First-principles data

Sn2CdPb2S5 (R-3m, No. 166), biaxially strained by -0.75% in the (0001) plane by HSE06 → calculated smallest direct gap 0.675 eV
Sn (P6/mmm) by r2SCAN+U+rVV10 → formation energy 0.08 eV per atom [expt.: Sn (grey, Fd-3m): formation enthalpy -2.09 kJ/mol (298 K, relative to white Sn)]
ZrNpCaO6 (P-31c, No. 163) by r2SCAN shifted to the HSE06 gap → refractive index at 589 nm (across c) 2.13, refractive index at 589 nm (along c) 1.90
HfTiPt2Se8, sheet by r2SCAN → ionization potential 5.72 eV
Rb3Mo2Cl9 (P63/mmc) by r2SCAN+U+rVV10 → elastic constant (C11) 36.0 GPa, elastic constant (C12) 12.8 GPa, elastic constant (C13) 8.4 GPa, elastic constant (C33) 30.6 GPa, elastic constant (C44) 3.4 GPa
CoKCl3 (P6_3/mmc, No. 194), (10-10) surface, d_slab = 5.9 Å by PBEsol → density of states within about 0.2 eV of the Fermi level 0.920 states/eV per atom, spin polarisation near the Fermi level -96.83 %, largest spin moment on one atom 2.455 μB
TaAuSr2O6 (P2_1/m, No. 11) by HSE06 with spin-orbit coupling where it matters, averaged at 300 K, over all directions → mean hole mass in HSE06 6.55 mₑ
Ag2SnTeS2 (Cmc21), (010) surface, ending in 2 Ag over 2 S, from the bulk band edges by HSE06 → surface ionization energy 5.88 eV
YH2Cl (R-3m) by r2SCAN+rVV10 shifted to the HSE06 gap → calculated onset above band gap 0.20 eV, onset of direct absorption at 10 per μm 2.69 eV, direct absorption at 589 nm 0.00 per μm, efficiency of an ideal solar cell 0.5 μm thick by direct absorption 8.6 %
non-crystalline Si0.5La0.25Zr0.25O1.875 by r2SCAN+rVV10 (remark: a learned potential made the glass; this method failed its lab check; its conductivities tend to be low) → Allen-Feldman thermal conductivity (100 K) 0.363 W/(m K), Allen-Feldman thermal conductivity (150 K) 0.491 W/(m K), Allen-Feldman thermal conductivity (200 K) 0.581 W/(m K), Allen-Feldman thermal conductivity (250 K) 0.646 W/(m K), Allen-Feldman thermal conductivity (400 K) 0.757 W/(m K), Allen-Feldman thermal conductivity (500 K) 0.796 W/(m K)
CoNiO3 (P-1, No. 2) by r2SCAN+U → elastic constant (C44) 110 GPa, elastic constant (C55) 111 GPa, elastic constant (C66) 117 GPa, elastic constant (C14) 4.4 GPa, elastic constant (C15) -2.1 GPa, elastic constant (C16) -6.8 GPa
ZrPdAl (P63/mmc) by WC → density of states within about 0.2 eV of the Fermi level 0.483 states/eV per atom